Calculations on holes in HfSe2 (R-3m) with HSE06+SOC yield a max. power factor/τ (T = 300 K) of 5.1 ×10¹⁰ W/(m K² s), a max. power factor/τ (T = 600 K) of 16 ×10¹⁰ W/(m K² s) and a max. power factor/τ (T = 900 K) of 29 ×10¹⁰ W/(m K² s).